Computed values

We ran r2SCAN+rVV10 on tetragonal AlPTe4 in P-42c (remark: without LO-TO splitting) and found that its maximum zone-center phonon frequency (no LO-TO splitting) is 382 cm-1. We ran DFT (r2SCAN) on monoclinic Pb3Ga10GeO20 in C2/m and found that its electron density-of-states effective mass is 0.80 m_0, its conduction band effective density of states N_c at room temperature is 1.8e+19 per cm³, its energy separation between the two lowest conduction bands is 0.65 eV, its effective mass (holes) is 4.5 m_0, its effective hole mass for density of states calculations is 8.2 m_0 and its effective valence band density of states (300 K) is 5.9e+20 per cm³. When tetragonal SrRh2P2 in I4/mmm is calculated with DFT (r2SCAN), the ε″ (interband, 3 eV) is 9.6 and the ε″ (interband, 5 eV) is 6.5. We ran DFT (r2SCAN) on monoclinic CaGe3Se4 in Pm and found that its rigidity modulus is 19.8 GPa, its elastic modulus (E) is 50.3 GPa, its Poisson's ratio (μ) is 0.27, its crystal density is 4.81 g/cm^3, its B is 35.2 GPa and its A^U is 3.3. When the fluorine-fluorine pair (F(O)–F(O)) in bixbyite In2O3 in Ia-3 is calculated with hybrid DFT (HSE06) (remark: shallow levels aren't counted), the stable charge state for all Fermi levels in the gap is 2 e. We ran DFT (r2SCAN) on the triclinic RbC2N7O6 (010) surface in P-1 (O-terminated, with O and N beneath, from the bulk band edges) and found that its VBM depth below vacuum is 7.27 eV. We ran DFT (r2SCAN) on monoclinic Ca8Mg2Cu in C2/m and found that its elastic stiffness C11 is 32.5 GPa, its elastic stiffness C12 is 13.8 GPa, its elastic stiffness C13 is 19.4 GPa, its elastic stiffness C22 is 38.7 GPa, its elastic stiffness C23 is 12.4 GPa and its elastic stiffness C33 is 36.6 GPa. When monoclinic Al6AsP2Sb3 in C2/m is calculated with DFT (PBEsol) (remark: without LO-TO splitting), the maximum zone-center phonon frequency (no LO-TO splitting) is 307 cm-1. When Pbcn MgTe2O5(110) on P63/mmc MoSe2(0001) is calculated with r2SCAN+rVV10, the ideal work of separation (W_sep) is 0.276 J/m^2, the minimum distance across the interface d_min is 3.13 angstrom and the interface dipole potential is 0.260 eV. When orthorhombic V5In in Cmmm is calculated with DFT (r2SCAN), the elastic stiffness C44 is 83.1 GPa, the elastic stiffness C55 is 106 GPa and the elastic stiffness C66 is 57.3 GPa. We ran PBEsol+DMFT on tetragonal NbMoGa6 in P4/mmm and found that its largest paramagnetic-state d-shell local moment at long times is 0.556 μ_B, its maximum equal-time d-shell moment is 1.808 μ_B and its m*/m_band is 1.615. We ran DFT (r2SCAN) on Fe13Ge3 in Pm-3m and found that its average linear coefficient of thermal expansion (CTE) at 1000 K is 13.0 10⁻⁶/K and its average linear coefficient of thermal expansion (CTE) at 1300 K is 12.8 10⁻⁶/K.